DFT results

| compound | symmetry | method | DMC correction to E_coh [eV/atom] |
|---|---|---|---|
| Cs2Ba2O3 | R-3m | diffusion Monte Carlo on cohesion (with LDA's fixed nodes, against r2SCAN) | -0.06 |
| cubic zirconium oxysulfide | - | diffusion Monte Carlo on cohesion (with LDA's fixed nodes, against r2SCAN+rVV10) | -0.12 |
| Se₄Br₂ | No. 5 | diffusion Monte Carlo on cohesion (with LDA's fixed nodes, against r2SCAN+rVV10) | -0.23 |